r²SCAN run on BaCo12B6 (space group R-3m, no. 166) finished: cell volume (hexagonal axes) = 583.7 Å³, number of formula units Z = 3
r²SCAN run on Mo2CuGa2Al3 (space group P-4m2, no. 115) finished: cell volume = 114.9 Å³, number of atoms in the cell = 8, volume per atom = 14.36 Å³
r²SCAN run on PtAu2O5 (space group P2_1/m, no. 11) finished: cell volume = 244.0 Å³, number of formula units Z = 2
GGA-PBEsol run on BaAl2ZrO6 (space group P4/mmm, no. 123) finished: cell volume (Z = 1) = 103.8 Å³
r²SCAN run on Cu3Au-type PdAu3 finished: cell volume = 67.28 Å³, number of atoms in the cell = 4
r²SCAN+rVV10 run on Li2SiSe3 (space group Cmc21) finished: cell volume = 543.8 Å³, number of formula units Z = 4
GGA-PBEsol run on ordered Zr0.5Ti0.5O2 (space group Pc, no. 7) finished: cell volume (12 atoms) = 130.3 Å³, volume per atom = 10.86 Å³
PBE+D3(BJ) run on Mn5SbO12 (space group C2/m, no. 12) finished: cell volume (Z = 2) = 408.4 Å³
GAM run on ordered Ga0.75Al0.25As0.5Sb0.5 (space group R3m, no. 160) finished: cell volume (hexagonal axes) = 673.1 Å³, number of atoms in the cell = 24, volume per atom = 28.05 Å³
PET-OMat-S (machine-learned potential) run on Rb2SBr6 (space group Fm-3m, no. 225) finished: cell volume (Z = 4) = 1236 Å³
r²SCAN+rVV10 run on ordered K1.5Na0.5TlBr3 (space group C2/m, no. 12) finished: cell volume = 813.4 Å³, number of atoms in the cell = 24, volume per atom = 33.89 Å³
r²SCAN+rVV10 run on Bi2OSe2 (space group P4/nmm, no. 129) finished: cell volume = 238.6 Å³, number of formula units Z = 2
MACE-MPA-0 (machine-learned potential) run on PdAu2Zn (space group I-4m2, no. 119) finished: cell volume = 131.4 Å³, number of formula units Z = 2
r²SCAN run on CsRbTeCl4Br2 (space group I-4m2) finished: cell volume (Z = 2) = 601.9 Å³, volume per atom = 33.44 Å³
r²SCAN+rVV10 run on LaRuSiO5 (space group Pbam, no. 55) finished: cell volume = 369.0 Å³, number of formula units Z = 4, volume per atom = 11.53 Å³
r²SCAN+rVV10 run on Cu2ZnSnTe2Se2 (space group C2) finished: cell volume (Z = 2) = 406.1 Å³